First-principles data

According to r2SCAN+rVV10, Na2Al2Si2Te2Se5S (space group P-1) has a magnetic moment of 0.00 μB per formula unit. At the DFT-r2SCAN level, ZrIrP (space group F$\bar{4}$3m, No. 216) shows a magnetic moment of 0.00 μB per formula unit. According to DFT-r2SCAN, Ti$_6$PtGe (space group Pm$\bar{3}$, No. 200) (remark: the magnetic order is undecided) has a magnetic moment of 0.50 μB per formula unit. According to r2SCAN+rVV10, Gd2Mn2I (space group P63/mmc) has a magnetic moment of 0.00 μB/formula unit. At the r2SCANh level, Mg2Ti3O8 (space group P63mc) shows a net magnetic moment of 0.00 μB/formula unit. According to DFT-r2SCAN, CoTe$_7$S$_7$O$_{29}$(SO$_3$) (space group P1, No. 1) (remark: the magnetic order is undecided) has a net magnetic moment per formula unit of 3.00 μB. At the DFT-r2SCAN level, CsInSiS$_4$ (space group I222, No. 23) shows a total magnetic moment per formula unit of 0.00 μB. At the DFT-PBE level, Co9Cu5 (space group P3m1) (remark: another spin order may be lower) shows a magnetic moment per formula unit of 14.42 μB. According to DFT-r2SCAN, AcNiO$_3$ (space group Pm$\bar{3}$m, No. 221) has a total spin moment per formula unit of 1.0 μB. According to DFT-r2SCAN, rhombohedral Sr₂CrRuO₆ (space group R3̄) has a total magnetic moment of 6.0 μB/formula unit. At the DFT-PBEsol level, FeV$_2$O$_4$ (space group Fd$\bar{3}$m, No. 227) shows a total spin moment of 0.05 μB/formula unit. At the optPBE-vdW level, BaRhSbO$_6$ (space group P312, No. 149) (remark: other calculations of this phase find no net moment) shows a magnetic moment of 2.00 μB per formula unit.